DFT results

Formula & Space group & Theory & Result \\
\hline
Ge$_{2}$Pt$_{2}$Y & I4/mmm, #139 & vdW-DF-cx & unit cell volume (10 atoms) 184.9 Å³ \\
BrOSb & Pbcm, #57 & r2SCAN+rVV10 & volume of the unit cell (12 atoms) 282.7 Å³; volume per atom 23.56 Å³ \\
AsAu$_{2}$Cs$_{4}$P & Amm2, #38 & DFT-r2SCAN & conventional cell volume 579.1 Å³; number of formula units Z 2 \\
AuB & P-3m1, #164 & TM & unit cell volume 49.96 Å³; number of atoms in the cell 4 \\